Simulation summary

With r2SCAN, we obtain for monoclinic ordered Ta0.3Nb0.7 (C2/m, No. 12) (+1% biaxial strain in the (010) plane) an average volume per atom of 18.1 Å³/atom.
With r²SCAN+D3(BJ), we obtain for V2W2O11 (R-3m) an effective mass of electrons of 0.69 m0.
With OFR2, we obtain for cubic Er-Zr-Co compound ErZrCo2 (Fm-3m, No. 225) a D(E) averaged from about 0.2 eV below to about 0.2 eV above EF of 0.562 states/eV per atom, an average electron speed at the Fermi level of 3.728 10⁵ m/s, a spin polarization near the Fermi level of 8.81 % and a highest spin moment of any atom of 2.642 μB.
Calculations on monoclinic gadolinium aluminum oxide (GdAlO2) (P21/c, No. 14) with r2SCAN (remark: the magnetic order is undecided) yield a largest atomic magnetic moment of 7.28 μB, a μ0M of 0.00 T, a magnitude of the spin polarization at the Fermi level of 0.00 % and an energy advantage of parallel spin alignment over the best alternative arrangement of -15 meV per magnetic atom.
Calculations on a phosphorus-on-sulfur substitution in cubic yttrium palladium sulfide (YPd3S4) (Pm-3n, No. 223) (1 in 16) with PBEsol yield a D(E) averaged from about 0.4 eV below to about 0.4 eV above EF of 0.278 states/eV per atom.
With r²SCAN+rVV10, we obtain for a-As17Te13Se58S12 (remark: a learned potential made the glass; this method failed its lab check; its conductivities tend to be low) a κ at 300 K in the Allen-Feldman model of 0.133 W/mK and a thermal diffusivity D at T = 300 K of 0.102 mm²/s.
With r2SCAN, we obtain for Cs4Cu3F10 (C2) a mean onsite force constant of the cesium atoms of 37 N/m, a mean onsite force constant of the copper atoms of 237 N/m and a mean onsite force constant of the fluorine atoms of 85 N/m.
With PBEsol, we obtain for Al4PAs3 (Pmm2) a computed band gap of 1.19 eV.
With r²SCAN+rVV10, we obtain for rhombohedral bismuth telluride (Bi8Te9) (R-3m, No. 166) (at 300 K) a median MFP of heat-carrying phonons of 19 nm, a median group velocity of heat-carrying phonons of 1.1 km/s and a median τ of heat-carrying phonons of 16 ps.
Calculations on monoclinic As2S3O12 (P21/c, No. 14) with r²SCAN+rVV10 yield a C46 of 2.4 GPa.
With vdW-DF-C09, we obtain for a molybdenum-on-silver substitution in orthorhombic AgC2N3 (Pnma, No. 62) (1 in 8) (remark: doubtful: it includes the strain energy of another functional's geometry) an energy of substitution of 2.42 eV.
With r2SCAN, we obtain for monoclinic Cs-Rb-Cd-Pb compound CsRbCdPb (P21/m, No. 11) an energy above the convex hull of 0.0 meV atom⁻¹, a cohesive energy of 1.60 eV atom⁻¹, a crystallographic density Dx of 4.91 g cm⁻³ and a SOC-corrected formation energy of -0.289 eV atom⁻¹.
With r²SCAN+rVV10 shifted to the HSE06 gap, we obtain for Fr2AgAsBr6 (Fm-3m) a long-wavelength refractive index of 2.41, a high-frequency dielectric constant of 5.81, an optical constant n at 589 nm of 2.80, an absorption threshold for vertical transitions at α = 1 μm⁻¹ of 2.62 eV, a computed optical absorption onset relative to Eg of 1.20 eV and an absorption threshold for vertical transitions at α = 10 μm⁻¹ of 2.62 eV.
With optPBE-vdW, we obtain for a tungsten-on-tantalum substitution in rhombohedral Ta-Cr-Mn compound Ta2CrMn3 (R-3m, No. 166) (1 in 8) a D(E) averaged from about 0.4 eV below to about 0.4 eV above EF of 1.241 states/eV per atom, a spin polarization near the Fermi level of 7.77 %, a total magnetic moment per cell of 12.5 μB and a highest spin moment of any atom of 1.205 μB.
Calculations on VNi4Pt (P21/m) with r2SCAN yield a total spin moment M_spin with spin–orbit coupling (SOC) of 1.23 μB per formula unit.
With HSE06+SOC, we obtain for conduction-band electrons in triclinic La3(BO3)S3 (P-1, No. 2) a (PF/τ)_max (300 K) of 5.1 ×10¹⁰ W/(m K² s), a (PF/τ)_max (600 K) of 10 ×10¹⁰ W/(m K² s) and a (PF/τ)_max (900 K) of 15 ×10¹⁰ W/(m K² s).
With r2SCAN, we obtain for tetragonal Ti-Co-Zn compound Ti2CoZn2 (I4/mmm, No. 139) (remark: metallic, and in good metals electrons carry most of the heat) a B/G of 1.91, a longitudinal wave velocity of 5.53 km/s, a transverse acoustic velocity of 3.07 km/s, an average sound speed v_avg of 3.42 km/s, a Debye temperature of 419 K and a minimum phonon thermal conductivity of 1.1 W/mK.
Calculations on 6H-CaAlSi (P63/mmc) with r2SCAN yield a λ_dip (reflectance) of 720 nm and a R_min at the reflectivity dip of 36 %.
With PBEsol, we obtain for tetragonal Be2Cd2STe3 (P-4m2, No. 115) a lowest zone-centre optic mode frequency (negative when imaginary) of 26.25 cm⁻¹.
With r2SCAN, we obtain for cubic copper aluminum silicide (CuAlSi) (F-43m, No. 216) a ratio of absorption cross-section to particle volume for a small sphere suspended in water at wavelengths of 400 to 700 nm of 4.5 μm²/μm³ and a ratio of absorption cross-section to particle volume for a small sphere suspended in water at wavelengths of 700 to 1350 nm of 8.2 μm²/μm³.
With PBEsol, we obtain for SrZnP (C2/m) (on the lattice of CaZnP) a lowest zone-centre optic mode frequency (negative when imaginary) of 116.5 cm⁻¹.
With r²SCAN+rVV10 with HSE06 band edges, we obtain for an orthorhombic Sr2Si(001)/orthorhombic AlInN2(010) [wurtzite (10-10)] heterostructure, fit 2 a hole barrier from Sr2Si into AlInN2 of 1.60 eV and an electron barrier from AlInN2 into Sr2Si of -0.120 eV.
With r2SCAN, we obtain for tetragonal HfNTe (P4/nmm, No. 129) an average volume per atom of 22.4 Å³/atom.
With r2SCAN, we obtain for tetragonal Ba-Cd-Zn compound BaCd2Zn4 (I4/mmm, No. 139) a second-highest principal plasma energy divided by the highest of 0.89, a solar absorption efficiency of a flat surface of 30 %, a visible light transmittance of a film 10 nm thick of 15 %, a −Re(ε)/Im(ε) at a wavelength of 350 nm of 1.40, an optical reflectivity at a wavelength of 350 nm of 73 % and a reflectance contrast between polarisations at 350 nm of 1 points.